## AgGeSeS2 (space group C2/m)
BEEF-vdW results
volume of the conventional unit cell (Z = 4): 523.5 Å³
volume per atom: 26.17 Å³

## monoclinic YMoO4 (yttrium molybdenum oxide) (space group C2/c, No. 15)
DFT-HSE06 results
unit-cell volume (Z = 4): 290.1 Å³

## monoclinic TaNbN2 (tantalum niobium nitride) (space group Pc, No. 7)
DFT-r2SCAN results
unit cell volume: 86.75 Å³
number of formula units Z: 2

## tetragonal intermetallic TiCo2Al2 (space group I4/mmm, No. 139)
EAM (force field) results
cell volume: 144.4 Å³
number of formula units Z: 2

## InGa3Te4 (space group P3m1)
MACE-MPA-0+D3(BJ) (machine-learned potential) results
unit-cell volume: 244.5 Å³
number of atoms in the cell: 8

## rhombohedral PbSc2SnO6 (lead scandium tin oxide) (space group R3, No. 146)
SevenNet-0 (machine-learned potential) results
unit cell volume (hexagonal axes): 404.6 Å³
number of atoms in the cell: 30

## SiNF (space group Pca21)
DFT-r2SCAN results
unit cell volume: 143.8 Å³
number of atoms in the cell: 12

## hexagonal intermetallic TaAu2Al (space group P63/mmc, No. 194)
vdW-DF2 results
unit-cell volume (Z = 2): 155.1 Å³

## EuAg5Cd (space group I-4m2)
DFT-r2SCAN results
cell volume (Z = 2): 286.9 Å³

## tetragonal CuCdS2 (copper cadmium sulfide) (space group P-4m2, No. 115)
MACE-MPA-0 (machine-learned potential) results
volume of the conventional unit cell (Z = 1): 86.79 Å³

## tetragonal intermetallic Sr2PtAuAl12 (space group I4/mmm, No. 139)
DFT (LDA) results
cell volume V (Z = 2): 623.2 Å³

## orthorhombic intermetallic TaRhAu (space group Imm2, No. 44)
DFT-r2SCAN results
unit cell volume: 97.14 Å³
number of atoms in the cell: 6

## trigonal Sn2ZrS3Te3 (space group P3m1, No. 156)
rVV10 results
unit cell volume: 252.3 Å³
number of formula units Z: 1

## orthorhombic intermetallic TiWCoAl (space group Pmmm, No. 47)
PET-OMat-S (machine-learned potential) results
conventional cell volume: 56.85 Å³
number of atoms in the cell: 4

## Mg2Nb3W5 (space group P4/nmm)
DFT-r2SCAN results
cell volume (80 atoms): 1422 Å³
volume per atom: 17.78 Å³

## monoclinic C16H6F4N2O2 (space group P21/c, No. 14)
optPBE-vdW results
unit cell volume (Z = 2): 619.9 Å³

## orthorhombic Ca3SnO4 (calcium tin oxide) (space group Pmc21, No. 26)
DFT-r2SCAN results
unit cell volume (80 atoms): 1214 Å³

## orthorhombic intermetallic Au7Zn2Ga2 (space group Imm2, No. 44)
DFT-r2SCAN results
unit cell volume (22 atoms): 371.0 Å³
volume per atom: 16.87 Å³

## monoclinic PtCuO2 (platinum copper oxide) (space group P2/m, No. 10)
SevenNet-l3i5 (machine-learned potential) results
volume of the conventional unit cell (8 atoms): 97.44 Å³

## orthorhombic intermetallic TiHfZr2 (space group Cmmm, No. 65)
optB86b-vdW results
cell volume V: 168.5 Å³
number of formula units Z: 2

## Rb2CaHfO4 (space group P2/c)
r2SCAN+rVV10 results
volume of the unit cell: 253.0 Å³
number of atoms in the cell: 16

## hexagonal CsTaF3 (cesium tantalum fluoride) (space group P63/mmc, No. 194)
DFT-PBEsol results
unit cell volume: 182.6 Å³
number of atoms in the cell: 10
volume per atom: 18.26 Å³

## hexagonal tin(II) sulfide (space group P63/mmc, No. 194)
DFT-r2SCAN results
volume of the conventional unit cell (Z = 2): 99.92 Å³
volume per atom: 24.98 Å³

## tetragonal intermetallic Mg5Au (space group P4/mmm, No. 123)
DFT (LDA) results
cell volume (6 atoms): 121.1 Å³
volume per atom: 20.18 Å³

## tetragonal ScPt5S (scandium platinum sulfide) (space group P4/mmm, No. 123)
DFT-r2SCAN results
cell volume V: 111.6 Å³
number of formula units Z: 1

## monoclinic intermetallic Co2Au2In3Al3 (space group Pm, No. 6)
MACE-MPA-0 (machine-learned potential) results
volume of the unit cell: 178.6 Å³
number of formula units Z: 1

## Cu2GaAlSe2S2 (space group C2)
DFT-r2SCAN results
volume of the conventional unit cell (16 atoms): 320.5 Å³

## La2FeAlO6 (space group Fm-3m)
DFT-PBEsol results
unit cell volume (40 atoms): 442.4 Å³

## orthorhombic Ba3SiSe (space group Imma, No. 74)
MACE-MPA-0+D3(BJ) (machine-learned potential) results
unit cell volume: 837.4 Å³
number of atoms in the cell: 20

## WMo3 (space group P-1)
EAM (force field) results
unit cell volume (8 atoms): 126.0 Å³
volume per atom: 15.75 Å³

## trigonal TaWGe (tantalum tungsten germanide) (space group P3m1, No. 156)
DFT-PBEsol results
conventional cell volume (Z = 1): 50.83 Å³
volume per atom: 16.94 Å³

## monoclinic intermetallic NiPd3Au7 (space group Cm, No. 8)
DFT-r2SCAN results
cell volume V (22 atoms): 357.1 Å³